Task: estimate the r²SCAN result for BaZrGe3O9 (P-6c2).
Answer: electron Fröhlich parameter α_e 2.73, electron-polaron binding energy E_b 149 meV, electron polaron effective mass 0.86 m₀, dimensionless Fröhlich hole–phonon coupling constant 9.00 and mean energy of the longitudinal polar phonons 53 meV